Computed values

Q: What does r2SCAN give for fluorite-type ScH2 (space group Fm-3m)?
A: The volume of the unit cell (Z = 4) is 108.6 Å³.

Task: estimate the PET-OMat-S (machine-learned potential) result for Zr2AuZn (space group Pmm2, No. 25).
Answer: unit cell volume (Z = 1) 76.85 Å³ and volume per atom 19.21 Å³

Task: estimate the PBEsol result for La2NiHfO6 (space group P4/mmm, No. 123).
Answer: unit cell volume 125.9 Å³ and number of formula units Z 1

Task: estimate the MACE-MPA-0 (machine-learned potential) result for PbSrAsSbO6 (space group F-43m, No. 216).
Answer: cell volume V 558.7 Å³ and number of atoms in the cell 40

Task: estimate the PBEsol+D3 result for alpha-magnesium chloride.
Answer: volume of the unit cell (hexagonal axes) 191.7 Å³ and number of formula units Z 3

Task: estimate the r2SCAN result for KLiMgTe2 (space group I-4m2, No. 119).
Answer: cell volume V 311.4 Å³ and number of formula units Z 2

Q: What does CHGNet 0.3.0 (machine-learned potential) give for CaCuO2 (space group P4/mmm)?
A: The cell volume V (4 atoms) is 48.03 Å³.

Q: What does EAM (force field) give for WPtNi2 (space group I-4m2, No. 119)?
A: The conventional cell volume is 104.7 Å³ and the number of atoms in the cell is 8.

Q: What does PBEsol give for RhIn (space group P2_13, No. 198)?
A: The unit cell volume is 134.2 Å³ and the number of formula units Z is 4.

Q: What does MS0 give for CsRb2TaS2Se2 (space group Fmm2)?
A: The volume of the unit cell (32 atoms) is 1182 Å³.

Task: estimate the PBEsol result for Ga3AlN4 (space group Amm2, No. 38).
Answer: volume of the unit cell 178.2 Å³ and number of atoms in the cell 16

Task: estimate the vdW-DF result for SnMoS4 (space group P2/m, No. 10).
Answer: unit cell volume 141.6 Å³ and number of atoms in the cell 6

Task: estimate the LDA result for Li2HgSi2O6 (space group R-3, No. 148) (remark: doubtful: it relaxed to a cell whose proportions differ from the given one's by over 8%).
Answer: cell volume V (hexagonal axes) 366.6 Å³ and number of atoms in the cell 33

Task: estimate the SevenNet-0 (machine-learned potential) result for rutile-type iridium oxide.
Answer: unit cell volume 65.98 Å³, number of atoms in the cell 6 and volume per atom 11.00 Å³

Task: estimate the LDA result for PbSnTe2 (space group R-3m, No. 166).
Answer: unit-cell volume (hexagonal axes, Z = 3) 375.5 Å³

Task: estimate the PBEsol result for UPdAs2 (space group P4/nmm, No. 129).
Answer: unit cell volume (Z = 2) 145.1 Å³ and volume per atom 18.14 Å³

Task: estimate the r2SCAN+U result for KTiF5 (space group Imma, No. 74).
Answer: unit-cell volume (Z = 4) 434.0 Å³

Q: What does r2SCAN give for SmH2 (space group Fm-3m)?
A: The cell volume (12 atoms) is 171.7 Å³.

Q: What does MACE-MPA-0 (machine-learned potential) give for Al2InGaO6 (space group P-6m2)?
A: The cell volume is 112.2 Å³, the number of atoms in the cell is 10 and the volume per atom is 11.22 Å³.

Q: What does r2SCAN give for LiMoO3 (space group Pnma, No. 62)?
A: The unit cell volume (Z = 4) is 204.4 Å³.

Q: What does PET-MAD-S 1.6 (machine-learned potential) give for Au2HgGeTe4 (space group I-42m)?
A: The unit cell volume (16 atoms) is 507.3 Å³ and the volume per atom is 31.70 Å³.

Task: estimate the PBEsol result for Hf2C (space group R-3m, No. 166).
Answer: conventional cell volume (hexagonal axes, Z = 3) 144.0 Å³

Task: estimate the PET-OMat-S (machine-learned potential) result for rubidium lead trichloride (space group R-3, No. 148).
Answer: unit-cell volume (hexagonal axes, 30 atoms) 1132 Å³

Task: estimate the r2SCAN result for Mg8Ga2Al (space group Immm, No. 71).
Answer: unit cell volume (Z = 2) 452.3 Å³

Task: estimate the PET-OMAD-S (machine-learned potential) result for Hf4S7Se (space group R3m, No. 160).
Answer: unit cell volume (hexagonal axes) 805.7 Å³ and number of formula units Z 3

Task: estimate the LDA result for Ca2AsH (space group P-3m1, No. 164).
Answer: unit-cell volume 93.03 Å³ and number of atoms in the cell 4

Task: estimate the MACE-MPA-0 (machine-learned potential) result for Zr2Al3 (space group Fdd2, No. 43).
Answer: unit cell volume (Z = 8) 744.4 Å³

Task: estimate the PBE result for wurtzite ZnTe (space group P63mc).
Answer: cell volume V 118.1 Å³ and number of formula units Z 2

Task: estimate the PBEsol result for TiNi2Pd2Cu3 (space group P4mm, No. 99).
Answer: unit cell volume (8 atoms) 98.55 Å³

Task: estimate the PBE result for α-Bi2O2(SeO3).
Answer: volume of the unit cell 1089 Å³ and number of atoms in the cell 64

Task: estimate the r2SCAN+rVV10 result for KSbBr4 (space group Pnna, No. 52).
Answer: volume of the conventional unit cell 822.5 Å³ and number of atoms in the cell 24

Q: What does r2SCAN give for Li3Sc3TiS8 (space group R-3m, No. 166)?
A: The conventional cell volume (hexagonal axes) is 841.5 Å³ and the number of formula units Z is 3.